Simulation summary

Within r2SCAN meta-GGA, Ge1 Mn2 in Pnma, no. 62 is found to have an average QTAIM atomic volume of Mn of 12.8 Å^3 and an average QTAIM atomic volume of Ge of 19.4 Å^3.
Within r2SCAN meta-GGA, Al3 In1 Pt2 Sc2 in Cm, no. 8 is found to have a ħω_p (intraband, unscreened) of 3.92 eV, a smallest principal value of unscreened ħω_p of 2.92 eV, a lowest plasmon frequency of 15.20 eV, a quasi-static Q_LSPR (−ε1/ε2) at 633 nm of 0.11, a solar absorptance at zero transmittance of 44 % and a light transmittance τv of a 10 nm layer of 26 %.
Within r2SCAN meta-GGA, Hf1 Nb6 Ta1 in Amm2, no. 38 is found to have a K0 of 166 GPa.
Within rVV10, alpha-GeS (sheared by +3% between the [010] and [100] axes) is found to have a minimum optical phonon frequency ω_min at the Γ point (imaginary modes negative) of 42.13 1/cm.
Cl8 Pu1 Sr2 in C2/m, no. 12 was studied in r²SCAN+U, where its local magnetic moment on Pu equals 3.83 Bohr magnetons.
Within HSE06 hybrid DFT, the (10-2) surface of Ca1 Ge1 O5 Zr1 in P-1, no. 2 (outermost layer O, subsurface O and O, from the bulk band edges) is found to have a surface EA of 3.24 eV.
Within r²SCAN with HSE06 band edges, N replacing O (N_O) in Cs1 H1 O1 in Pnma, no. 62 is found to have a number of unpaired electrons per defect of charge +1 of 2, a number of unpaired electrons per defect of charge 0 of 1 and a number of unpaired electrons per defect of charge -1 of 0.00.
Within r2SCAN meta-GGA, YScP in I4/mmm is found to have a Vzz(P) of 0.57 ×10²¹ V/m² and an EFG asymmetry (P) of 0.00.
La2 O8 S2 Ta3 in Pnnm, no. 58 was studied in r2SCAN meta-GGA, where its La 5d PDOS per atom integrated over occupied states equals 1.1, its VBM-referenced center of mass of the occupied La 5d partial DOS equals -5.19 eV, its La 4f PDOS per atom integrated over occupied states equals 0.2, its VBM-referenced center of mass of the occupied La 4f partial DOS equals -4.38 eV, its Ta 5d PDOS per atom integrated over occupied states equals 2.5 and its VBM-referenced center of mass of the occupied Ta 5d partial DOS equals -5.72 eV.
Within r2SCAN meta-GGA, I1 Na3 O1 in Pm-3m, no. 221 is found to have a K0 of 34 GPa.
Within r2SCAN meta-GGA, Rh1 Ta2 W1 in P4/mmm, no. 123 is found to have a Ta 5d PDOS per atom integrated over occupied states of 3.9, a normalized first moment of the occupied Ta 5d projected density of states about EF of -3.03 eV, a W 5d PDOS per atom integrated over occupied states of 5.1, a normalized first moment of the occupied W 5d projected density of states about EF of -2.60 eV, a Rh 4d PDOS per atom integrated over occupied states of 8.2 and a normalized first moment of the occupied Rh 4d projected density of states about EF of -3.56 eV.
Co replacing Si (Co_Si) in O66.67Hf16.67Si16.67 glass (mean across sites) was studied in HSE06 hybrid DFT (remark: this method failed its lab check; a learned potential made the glass), where its charge-state transition level (2−/3−) referenced to the VBM equals 5.60 eV, its charge-state transition level (2−/3−) under the CBM equals 0.34 eV, its charge-state transition level (+/−) referenced to the VBM equals 1.23 eV and its charge-state transition level (+/−) under the CBM equals 4.71 eV.